With PET-OMAD-S (machine-learned potential), we obtain for Ti3C2As (P63/mmc) (-2% biaxial strain in the (10-10) plane) a strain energy of 10.53 meV atom⁻¹ and a mean in-plane stress σ∥ (positive = tensile) of -7.341 GPa.
With r²SCAN+U, we obtain for Na2FeF5 (No. 15) a calculated Eg^dir of 3.64 eV.
Calculations on V_{O} in a-Si36.36N18.18O45.45 (at.%) (site-to-site average) with HSE06 (remark: this method failed its lab check in oxides; a learned potential made the glass; HSE06 spreads holes too much in silica) yield an effective correlation energy U_eff at q = +1 of -0.98 eV and an effective correlation energy U_eff at q = -1 of -1.23 eV.
With r²SCAN, we obtain for Zr3RhZn2 (No. 123) (remark: metallic, and in good metals electrons carry most of the heat) a K/G of 3.39, a vl of 4.85 km/s, a transverse elastic wave velocity vt of 2.23 km/s, a mean sound velocity vm of 2.51 km/s, a Debye characteristic temperature of 285 K and a minimum lattice thermal conductivity of 0.75 W/(m·K).
With r²SCAN, we obtain for Zr3NiIr2In2Al (No. 38) a cell volume per atom of 17.9 Å³/atom.
Calculations on I4/mmm Ba2HfS4(001) on P42/mnm SnO2(100) with r²SCAN+rVV10 yield an interface separation energy of 0.943 J m⁻², a shortest nearest-neighbour distance across the interface of 2.46 Å and an interface dipole of -2.75 eV.
With r²SCAN+rVV10, we obtain for C28H28CoN2O6 (No. 2) an electron effective mass of 5.00 m0.
With HSE06 + SOC, we obtain for free carriers (electrons) in scheelite-type CaMoO4 a (PF/τ)_max (300 K) of 6.5 ×10¹⁰ W/(m K² s), a (PF/τ)_max (600 K) of 13 ×10¹⁰ W/(m K² s) and a (PF/τ)_max (900 K) of 17 ×10¹⁰ W/(m K² s).
Calculations on CsYbInTe3 (No. 63) with r²SCAN+rVV10 yield a principal EFG component Vzz at the Cs site of 1.84 ×10²¹ V/m², an EFG asymmetry parameter η at the Cs site of 0.95, a magnitude of the Cs quadrupole coupling constant of 0.153 MHz, a highest Cs NQR frequency of 0.030 MHz, a principal EFG component Vzz at the In site of -8.03 ×10²¹ V/m² and an EFG asymmetry parameter η at the In site of 0.75.
Calculations on ZrTe2Br2 (C2/m) with r²SCAN+rVV10 yield a mh* at 2° from [101] of 0.44 m0, a mh* at 6° from [10−1] of 1.1 m0 and a b-axis hole mass mh,b of 16 m0.
With r²SCAN+rVV10, we obtain for BaAcAlTe4 (No. 11) an Al–Te nearest-neighbor distance of 2.59 Å, an Ac–Te nearest-neighbor distance of 3.34 Å and a Ba–Te nearest-neighbor distance of 3.45 Å.
With r²SCAN, we obtain for Al(SO4)(OH) (C2/c) a C46 of 5.5 GPa.
Calculations on Ba4Nb4O11 (No. 123) with r²SCAN yield a Fermi-level density of states of 0.22 per eV per atom.
With r²SCAN, we obtain for SrNiSn3 (No. 65) a reflectance at 450 nm of 50 %, a reflectance at 550 nm of 51 %, a reflectance at 633 nm of 50 % and a reflectance at 650 nm of 50 %.
Calculations on Sr3NiAu (No. 12) with r²SCAN yield an avg. Bader vol. (Sr) of 30.9 Å3, an avg. Bader vol. (Ni) of 32.2 Å3 and an avg. Bader vol. (Au) of 49.0 Å3.
With HSE06, we obtain for C8H4B2S6 (No. 14) a calculated Eg^dir of 3.05 eV and a calculated SOC-corrected band gap of 3.04 eV.